Calculated properties

Task: estimate the SevenNet-l3i5 (machine-learned potential) result for orthorhombic PtPdYb2Sb2 (Pmn2_1, orthorhombic) (2 + 2 superlattice).
Answer: shear modulus (Hill average) 25.77 GPa, Young's modulus (Hill average) 69.30 GPa, Poisson's ratio (Hill average) 0.345, longitudinal speed of sound in a polycrystal 3.269 km/s, transverse speed of sound in a polycrystal 1.592 km/s and elastic Debye temperature 183.9 K

Task: estimate the PET-OMat-S (machine-learned potential) result for rhombohedral TaLuC2 (R-3m, rhombohedral).
Answer: shear modulus (Hill average) 165.5 GPa, Young's modulus (Hill average) 397.3 GPa, elastic constant C11 439.2 GPa, elastic constant C12 104.0 GPa, elastic constant C13 124.5 GPa and elastic constant C33 406.5 GPa